DFT results

[r²SCAN+rVV10] C8H6Cl2HgN4 (P2/c): G = 6.6 GPa, E = 17.8 GPa, Poisson ratio = 0.35, D_calc = 2.93 g cm⁻³, bulk modulus (K) = 19.0 GPa, universal anisotropy index (5G_V/GR + KV/KR − 6) = 6.2
[DFT-r2SCAN] Ag7IrF12 (P-1): G = 8.6 GPa, E = 24.2 GPa, Poisson ratio = 0.41, D_calc = 6.97 g cm⁻³, bulk modulus (K) = 44.3 GPa, universal anisotropy index (5G_V/GR + KV/KR − 6) = 1.0
[DFT-r2SCAN] LaWFe11 (Imm2): G = 70.7 GPa, E = 180 GPa, Poisson ratio = 0.27, D_calc = 8.65 g cm⁻³, bulk modulus (K) = 131 GPa, universal anisotropy index (5G_V/GR + KV/KR − 6) = 0.09
[DFT-r2SCAN] Y6In5Ga (Cmmm): G = 23.9 GPa, E = 63.7 GPa, Poisson ratio = 0.33, D_calc = 6.30 g cm⁻³, bulk modulus (K) = 62.1 GPa, universal anisotropy index (5G_V/GR + KV/KR − 6) = 5.2
[DFT-r2SCAN] LiMg3AlTe5 (C222): G = 14 GPa, E = 37 GPa
[DFT-r2SCAN] Ca5P4 (Cmce): G = 34.6 GPa, E = 86.0 GPa, Poisson ratio = 0.24, D_calc = 2.56 g cm⁻³, bulk modulus (K) = 55.4 GPa, universal anisotropy index (5G_V/GR + KV/KR − 6) = 0.41
[DFT-r2SCAN] Ti3GeN2 (P63/mmc): G = 125 GPa, E = 312 GPa, Poisson ratio = 0.25, D_calc = 5.83 g cm⁻³, bulk modulus (K) = 210 GPa, universal anisotropy index (5G_V/GR + KV/KR − 6) = 0.09
[DFT-r2SCAN] Ca2Pt6SnB (R-3m): G = 51.5 GPa, E = 137 GPa, Poisson ratio = 0.33, D_calc = 12.3 g cm⁻³, bulk modulus (K) = 134 GPa, universal anisotropy index (5G_V/GR + KV/KR − 6) = 0.50
[r²SCAN+rVV10] α-Na2S2: G = 16.6 GPa, E = 42.5 GPa
[DFT-r2SCAN] ZrTiAgAu (P4mm): G = 55.0 GPa, E = 144 GPa, Poisson ratio = 0.31, D_calc = 9.94 g cm⁻³, bulk modulus (K) = 125 GPa, universal anisotropy index (5G_V/GR + KV/KR − 6) = 0.99
[r²SCAN+rVV10] Ca2PI (R-3m): G = 25 GPa, E = 62 GPa
[DFT-r2SCAN] NbVMo6 (Amm2): G = 111 GPa, E = 290 GPa, Poisson ratio = 0.31, D_calc = 9.59 g cm⁻³, bulk modulus (K) = 252 GPa, universal anisotropy index (5G_V/GR + KV/KR − 6) = 0.40
[r²SCAN+rVV10] ThAsTe (P4/nmm): G = 38.9 GPa, E = 101 GPa, Poisson ratio = 0.29, D_calc = 8.80 g cm⁻³, bulk modulus (K) = 81.5 GPa, universal anisotropy index (5G_V/GR + KV/KR − 6) = 0.12
[r²SCAN+rVV10] α-K2Te2: G = 7.9 GPa, E = 20.3 GPa, Poisson ratio = 0.28, D_calc = 3.31 g cm⁻³, bulk modulus (K) = 15.7 GPa, universal anisotropy index (5G_V/GR + KV/KR − 6) = 0.38
[DFT-r2SCAN] barentsite (Na7Al(CO3)2(HCO3)2F4): G = 27.6 GPa, E = 70.8 GPa, Poisson ratio = 0.28, D_calc = 2.60 g cm⁻³, bulk modulus (K) = 50.1 GPa, universal anisotropy index (5G_V/GR + KV/KR − 6) = 2.2 [experiment: density 2.56 g/cm³ (barentsite)]
[r²SCAN+U] BaSr7Cu4(NO4)(AsO4)7 (Pm): G = 22 GPa, E = 59 GPa